We ran PET-OMAD-S (machine-learned potential) on Y3Zn2CdIn6 (C2/m, no. 12) (+2% strain applied along the [010] axis) and found that its lowest optical phonon at the zone centre (negative if imaginary) is 28.02 cm⁻¹.
When Mn2Co2IrPtGa2 (P-4m2, no. 115) is calculated with DFT-r2SCAN, the field gradient Vzz (Mn) is -0.60 ×10²¹ V/m², the field gradient's asymmetry (Mn) is 0.90, the quadrupole coupling size (Mn) is 4.78 MHz, the highest NQR line (Mn) is 1.28 MHz, the field gradient Vzz (Ga) is -1.56 ×10²¹ V/m² and the field gradient's asymmetry (Ga) is 0.90.
We ran DFT-r2SCAN on Ba2Ca3Al5Sn (P-6m2, no. 187) and found that its shear modulus is 26.3 GPa, its Young's modulus is 64.6 GPa, its Poisson ratio is 0.23, its density is 3.49 g/cm³, its hydrostatic bulk modulus is 39.0 GPa and its universal anisotropy index is 0.06.
We ran DFT-r2SCAN on Sc2Ti2O7 (C2/m, no. 12) and found that its depth of the self-trapped electron's level is 1.32 eV and its electron self-trapping energy is 0.56 eV.
When the (1 0 -1) surface plane of YSc3O6 (P2_1/m, no. 11) is calculated with DFT-r2SCAN, the surface energy is 1.49 J/m².
When electrons in YbGa5 (I4/mmm) is calculated with r²SCAN+SOC (remark: The undoped crystal's own electrons and holes change the coefficient by 10 μV/K or more up to 10²¹ per cm³ at 300 K, up to 10²¹ at 600 K and up to 10²¹ at 900 K, and the second set's often at heavier doping and lower temperature too. Those values hang on the overlap, and on giving electrons and holes the same relaxation time. r2SCAN can close a real gap), the Seebeck coefficient at 600 K (doping 1e+18 per cm³) is -32 μV/K, the Seebeck coefficient at 600 K (doping 1e+19 per cm³) is -32 μV/K, the Seebeck coefficient at 600 K (doping 1e+20 per cm³) is -31 μV/K and the Seebeck coefficient at 600 K (doping 1e+21 per cm³) is -19 μV/K.
When CoIr3 (Pm-3m, no. 221) ((001) in-plane biaxial strain of +1.2%) is calculated with SCAN+rVV10, the volume is 12.9 Å³ per atom.
When Li2Mg3SnP4 (I-42m, no. 121) (spin-paired calculation) is calculated with DFT-r2SCAN, the calculated least direct gap is 1.99 eV.